First-principles data

When Hf$_9$Ni$_{11}$ (space group #87) is calculated with HSE06, the cell volume (40 atoms) is 620.0 Å³. We ran BEEF-vdW on Ag$_2$CdSnS$_2$Se$_2$ (space group #42) and found that its unit-cell volume is 890.1 Å³ and its number of formula units Z is 4.